Calculated properties

| crystal | symmetry | functional | result |
|---|---|---|---|
| Al3 Fe3 Li2 O18 Ti2 Zr2 | P321 | r2SCAN | conventional cell volume 310.2 Å³; number of formula units Z 1 |
| Au3 S2 Tl1 | P-3m1 | r2SCAN+rVV10 | conventional cell volume (6 atoms) 147.7 Å³ |
| Li1 Na1 O4 Si1 Sr1 | I-4 | CHGNet 0.3.0+D3(BJ) (machine-learned potential) | conventional cell volume (Z = 2) 190.4 Å³ |
| K2Ra2V3F12 | R-3m | r2SCAN+rVV10 | conventional cell volume (hexagonal axes) 828.8 Å³; number of formula units Z 3; volume per atom 14.54 Å³ |
| Ge1 In2 N4 Zn1 | I-42m | r2SCAN | conventional cell volume 214.8 Å³; number of atoms in the cell 16 |
| 2H-WTe2 | P6_3/mmc | optB88-vdW | conventional cell volume (6 atoms) 163.7 Å³; volume per atom 27.29 Å³ |
| V4CrSi3 | I4/mcm | SevenNet-0 (machine-learned potential) | conventional cell volume 411.9 Å³; number of atoms in the cell 32; volume per atom 12.87 Å³ |
| MgPd3 | Cmmm | PBE | conventional cell volume (Z = 2) 124.8 Å³ |
| BiCuO2 | P21/m | r2SCAN | conventional cell volume (Z = 2) 129.1 Å³ |
| B2 N3 Sc1 | R32 | r2SCAN+D3(BJ) | conventional cell volume (hexagonal axes, Z = 6) 407.8 Å³; volume per atom 11.33 Å³ |
| B5 C1 Si1 | C2/m | PBE | conventional cell volume 247.8 Å³; number of atoms in the cell 28 |
| TiFeIrAl | F-43m | r2SCAN | conventional cell volume 210.5 Å³; number of formula units Z 4 |
| H3 O4 P1 | P2_1/c | r2SCAN+D3 | conventional cell volume 305.9 Å³; number of formula units Z 4; volume per atom 9.560 Å³ |
| B1 Ni1 | Cmcm | PBEsol | conventional cell volume (8 atoms) 62.76 Å³ |
| rock-salt LaSe | Fm-3m | PBEsol | conventional cell volume (8 atoms) 218.2 Å³ |
| Pd5 Pt1 Si2 Sn1 | Pm | r2SCAN | conventional cell volume (Z = 1) 136.9 Å³ |
| Cs3 Se1 Ta1 Te3 | R3m | r2SCAN | conventional cell volume (hexagonal axes) 1144 Å³; number of atoms in the cell 24 |
| half-Heusler ScPtSb | F-43m | WC | conventional cell volume (Z = 4) 252.4 Å³ |
| ordered Cd0.5Zn0.5Cl2 | I-4 | r2SCAN+D4 | conventional cell volume 322.3 Å³; number of atoms in the cell 12 |
| Ge5Sn | I-4m2 | PBEsol | conventional cell volume 297.4 Å³; number of atoms in the cell 12; volume per atom 24.78 Å³ |
| Al4 As1 Sb3 | P3m1 | MACE-MPA-0 (machine-learned potential) | conventional cell volume 225.6 Å³; number of formula units Z 1; volume per atom 28.19 Å³ |
| InAlTe2 | P63mc | HSEsol | conventional cell volume 266.9 Å³; number of formula units Z 2 |
| Ag1 Pd3 | P6_3/mmc | r2SCAN | conventional cell volume (Z = 4) 247.4 Å³ |
| Ni1 Ti1 | P4/nmm | PBEsol | conventional cell volume 52.57 Å³; number of atoms in the cell 4 |
| antiperovskite MnFe3N | - | r2SCAN | conventional cell volume (Z = 1) 55.95 Å³; volume per atom 11.19 Å³ |
| Fe1 O4 Sb1 | I4_1md | r2SCAN | conventional cell volume 265.0 Å³; number of formula units Z 4 |
| Al5PtPd2 | I4/mmm | PET-OMat-S (machine-learned potential) | conventional cell volume (Z = 2) 238.2 Å³ |
| As1 Na6 P1 Se8 | P-4 | PBEsol | conventional cell volume (Z = 1) 383.6 Å³ |
| NASICON-type V2(SO4)3 | - | r2SCAN+U | conventional cell volume (hexagonal axes) 1321 Å³; number of formula units Z 6 |
| Fe5Ni7 | C2/m | r2SCAN | conventional cell volume (24 atoms) 266.2 Å³; volume per atom 11.09 Å³ |
| K2MgGeCl6 | R-3 | MS-B86bl | conventional cell volume (hexagonal axes) 829.5 Å³; number of atoms in the cell 30 |
| F6 K1 Rb2 V1 | Fm-3m | SevenNet-0 (machine-learned potential) | conventional cell volume 739.3 Å³; number of formula units Z 4 |